Formula, Space group, Theory, Computed Eg^dir [eV], Computed E_gap with SO coupling [eV]
C₁₀H₄Br₄N₂, P1̄, hybrid DFT (HSE06), 4.64, 4.50